{"formula": "Zr2Nb2Pd", "sg": "I4/mmm", "xc": "rev-vdW-DF2", "D(E) averaged from about 0.2 eV below to about 0.2 eV above E_F [states/eV per atom]": 0.922}